Cu2AgSbTe4 (I-42m, tetragonal) was studied in r2SCAN meta-GGA, where its elastic constant C33 equals 65.16 GPa, its elastic constant C44 equals 24.13 GPa, its Poisson's ratio (Hill average) equals 0.338, its longitudinal speed of sound in a polycrystal equals 3.480 km/s, its transverse speed of sound in a polycrystal equals 1.720 km/s and its elastic Debye temperature equals 186.0 K.

TiGeSi (C2/c, monoclinic) was studied in r2SCAN meta-GGA, where its quadrupole coupling size (Ge) equals 47.0 MHz, its highest NQR line (Ge) equals 7.69 MHz, its field gradient Vzz (Si) equals -3.52 ×10²¹ V/m² and its field gradient's asymmetry (Si) equals 0.08.

CoPt2Mo (P4/mmm, tetragonal) was studied in LDA+SOC, where its density of states within about 0.2 eV of the Fermi level equals 1.240 states/eV per atom, its largest spin moment on one atom equals 1.763 μB and its largest orbital moment on one atom, in size equals 0.112 μB.

Within r2SCAN+rVV10, Rh(111) on lithiophosphate-structured Li3PO4(010) is found to have a spacing of 2.37 Å.